Q: What does HSE06 give for TiSn3S7Se (space group R3m) (-2% uniaxial strain along [0001])?
A: The strain averaged over the two transverse directions is 0.446 %.

Task: estimate the r2SCAN result for Pd₅Zr₃ (space group P4/mmm) (+1.5% uniaxial strain along [110]).
Answer: strain averaged over the two transverse directions -0.387 %

Task: estimate the r2SCAN result for Hf9Ta2NbO3 (space group P-3m1) (-1.5% uniaxial strain along [0001]).
Answer: strain averaged over the two transverse directions 0.330 %

Q: What does r2SCAN give for beryllium sulfide (space group P4₂/mnm) (+1% uniaxial strain along [001])?
A: The strain averaged over the two transverse directions is -0.257 %.